DFT results

PET-OMat-S (machine-learned potential) run on BaLaPd2Sb2 [P-3m1] finished: cell volume = 169.8 Å³, number of atoms in the cell = 6
DFT-r2SCAN run on LaI2 [I4/mmm] finished: unit cell volume = 229.6 Å³, number of formula units Z = 2, volume per atom = 38.27 Å³
DFT-r2SCAN run on Mn(NH2)2 [Ibam] finished: unit cell volume (Z = 4) = 270.2 Å³
PET-MAD-S 1.6 (machine-learned potential) run on ordered HfSi0.5Ge0.5 [Pmn21] finished: cell volume V = 139.8 Å³, number of atoms in the cell = 8
DFT-r2SCAN run on LuNbO4 [P4/nbm] finished: unit-cell volume (Z = 2) = 140.2 Å³
rVV10 run on As2SSe2 [C2/m] finished: unit-cell volume (20 atoms) = 487.9 Å³
HISS run on Au3Cu7 [C2/m] finished: cell volume (Z = 2) = 274.2 Å³
PET-OMat-S (machine-learned potential) run on ordered MnCo2Ge0.75Si0.25 [R-3m] finished: cell volume (hexagonal axes, 48 atoms) = 559.0 Å³
DFT (LDA) run on Ta2O3 [C2/c] finished: unit cell volume = 219.3 Å³, number of atoms in the cell = 20, volume per atom = 10.97 Å³
DFT-r2SCAN run on MgZrO3 [R-3] finished: volume of the conventional unit cell (hexagonal axes, 30 atoms) = 348.2 Å³
PBE+U run on Eu3Pt7B2 [R-3m] finished: cell volume (hexagonal axes) = 632.2 Å³, number of atoms in the cell = 36
HSE06+D3 run on KGeAs [R3m] finished: volume of the conventional unit cell (hexagonal axes) = 232.1 Å³, number of atoms in the cell = 9
optB88-vdW run on SnPbSe2 [P63mc] (remark: doubtful: it relaxed to a cell whose proportions differ from the given one's by over 8%) finished: volume of the unit cell = 281.1 Å³, number of formula units Z = 2
DFT-r2SCAN run on CaAuAl [P4/nmm] finished: conventional cell volume (Z = 2) = 132.5 Å³, volume per atom = 22.08 Å³
DFT-PBEsol run on MgZn2Hg2Te5 [Cm] finished: unit cell volume (20 atoms) = 630.2 Å³
vdW-DF-cx run on SrPbTi2O6 [P4/mmm] finished: cell volume V (Z = 1) = 120.8 Å³, volume per atom = 12.08 Å³